Simulation summary

Compound & Symmetry & Functional & Result \\
\hline
rubidium hexafluoronickelate(IV) & Fm-3m & PBEsol & unit cell volume 591.6 Å³; number of formula units Z 4 \\
Al₂GeSi & Cm & LDA & unit cell volume 136.2 Å³; number of atoms in the cell 8; volume per atom 17.02 Å³ \\
Cd3SSe2 & I-4m2 & PBEsol & unit cell volume (Z = 2) 324.6 Å³ \\
NaCl-type mercury sulfide & - & r2SCAN+rVV10 & unit cell volume 165.0 Å³; number of atoms in the cell 8 \\
Ga₂SbS₂ & P-3 & r2SCAN+D4 & unit cell volume (Z = 12) 1546 Å³; volume per atom 25.77 Å³ \\
NiAgIn2 & C2/m & PET-OMat-S (machine-learned potential) & unit cell volume (24 atoms) 490.1 Å³; volume per atom 20.42 Å³ \\
Co2As2O7 & P-1 & r2SCAN+U & unit cell volume 651.8 Å³; number of formula units Z 5 \\
hafnium disulfide & P6₃mc & optB88-vdW & unit cell volume 135.3 Å³; number of atoms in the cell 6; volume per atom 22.55 Å³ \\